Simulation summary

DFT-r2SCAN gives Ca6Cr2N6H (space group R-3) a zz component of the H electric-field-gradient tensor in its principal axis system of -0.033 ×10²¹ V/m², a quadrupole asymmetry parameter for hydrogen of 0.38, a modulus of the hydrogen nuclear quadrupole coupling e²Qq/h of 0.0023 MHz and a H NQR frequency ν_NQR (highest line) of 0.002 MHz.

r2SCAN with HSE06's shift predicts that amorphous Si52B29P19 oxide (remark: a learned potential made the glass) has a computed optical band gap Eg from the Tauc plot of 7.779 eV and a refractive index n at λ = 633 nm of 1.484.